Computed values

With r2SCAN+U, we obtain for Ba3Fe2RhO9 [P63mc] a vibrational free energy F_vib at T = 50 K of 54 meV atom⁻¹, a vibrational free energy F_vib at T = 100 K of 52 meV atom⁻¹, a vibrational free energy F_vib at T = 200 K of 40 meV atom⁻¹, a vibrational free energy F_vib at T = 298 K of 20 meV atom⁻¹, a vibrational free energy F_vib at T = 600 K of -81 meV atom⁻¹ and a vibrational free energy F_vib at T = 1000 K of -272 meV atom⁻¹. With r2SCAN+rVV10, we obtain for BaAs2F8 [C2/m] an exfoliation energy of 23.7 meV/Å², a layer exfoliation energy (ΔE_exf) of 51 meV atom⁻¹, an exfoliation energy E_exf with the layer frozen at its bulk geometry of 28.5 meV/Å² and a depth of the monolayer valence band maximum below the vacuum level of 7.71 eV. Calculations on Si5GeS12 [C2] with r²SCAN yield a density ρ of 2.128 g/cm^3, an average nearest-neighbor distance of 2.141 Å, a unit cell dimension a of 10.81 Å, a unit-cell edge length c of 12.33 Å, an angle β between the conventional lattice vectors a and c of 115.8 ° and a mean interatomic distance between germanium and its 4 nearest neighbouring atoms of 2.231 Å. With r²SCAN, we obtain for a neutral S-on-Cd antisite (site 5 of 6) in Cd8S7Se [Pmm2] (32-atom cell, from the pure elements) a defect formation enthalpy ΔH_f of 3.5 eV.